DFT results

Crystal  Space group  Case  Theory  Remark  Result
Zr2Si/4H-SiC(000-1) interface  -  -  r2SCAN with HSE06 band edges  this method failed its lab check  electron barrier 1.44 eV; hole barrier 1.70 eV
LaIrC2  P41  -  PET-OMat-S (machine-learned potential)  -  elastic constant C44 36.14 GPa; Poisson's ratio (Hill average) 0.358; longitudinal speed of sound in a polycrystal 4.768 km/s; transverse speed of sound in a polycrystal 2.244 km/s; elastic Debye temperature 302.2 K
cubic Fe-Co-Ni-Ga compound FeCoNiGa  F-43m, #216  -  r²SCAN  -  unscreened plasma energy of free electrons 6.78 eV; lowest plasmon 15.51 eV; plasmonic quality −ε1/ε2 at 633 nm 0.07; sunlight absorbed by an opaque piece 39 %; daylight through a 10 nm film 25 %; mean interband ε2 from 800 to 2500 nm 6.2
Sc/InGaP2(001) interface  -  -  r²SCAN  -  interface energy -3.69 J/m²
Ni5RuPt4  P4/mmm  -  r²SCAN  -  log moment slope with log volume 1.39; hydrostatic bulk modulus 243 GPa
SrCaMo2O8  I-4m2  -  r²SCAN  signs depend on the cell's orientation  piezoelectric stress coefficient (e15) 0.06 C/m²; piezoelectric stress coefficient (e31) -0.05 C/m²
PtGeSe2Te2  P-1  -  rVV10  -  density 7.524 g/cm³; mean distance to the nearest neighbour 2.660 Å; lattice constant a 6.758 Å; lattice constant b 6.833 Å; lattice constant c 7.879 Å; mean distance from Pt to its 6 nearest neighbours 2.679 Å
Hf2RhGe  P21/m  -  r²SCAN  -  volume 18.4 Å³ per atom
trigonal silver zinc indium fluoride (AgZnInF6)  P-31c, #163  -  r2SCAN+SOC  -  r2SCAN gap with the coupling 1.95 eV
orthorhombic Mn-Ga compound MnGa  Cmcm, #63  shear strain of +3.6% between the [100] and [010] directions  PBEsol  -  lowest optical phonon at the zone centre (negative if imaginary) 70.41 cm⁻¹
TiSbSe4  C2/m  -  r2SCAN+rVV10  -  absorption of a small sphere in water (400 to 700 nm) 11 μm²/μm³; absorption of a small sphere in water (700 to 1350 nm) 6.1 μm²/μm³
amorphous Ta2O5  -  Eu on Ta's site  HSE06  this method failed its lab check; a learned potential made the glass  standard deviation over sites of the transition level above valence band (0/-1) 0.39 eV; standard deviation over sites of the transition level above valence band (-1/-2) 0.50 eV; standard deviation over sites of the transition level above valence band (-2/-3) 0.26 eV; standard deviation over sites of the transition level above valence band (0/-2) 0.37 eV
monoclinic mercury tungsten oxide (Hg2WO4)  C2/c, #15  T = 300 K  r2SCAN+rVV10  -  median speed (heat carriers along the worst direction) 0.80 km/s; median lifetime (heat carriers along the worst direction) 15 ps
cubic sodium cesium telluride (NaCsTe)  F-43m, #216  -  rSCAN  -  volume 48.9 Å³ per atom
Sr6CaZr(BO3)6  R-3  -  r²SCAN  -  mean on site force constant (Sr) 110 N/m; mean on site force constant (Ca) 136 N/m; mean on site force constant (Zr) 416 N/m; mean on site force constant (B) 616 N/m; mean on site force constant (O) 300 N/m
tetragonal Ba-Sr-Zn-Al compound BaSr2Zn6Al3  P4/mmm, #123  -  r²SCAN  -  shear modulus 31.4 GPa; Young's modulus 76.3 GPa; Poisson ratio 0.21; density 4.73 g/cm³; hydrostatic bulk modulus 44.3 GPa; universal anisotropy index 0.34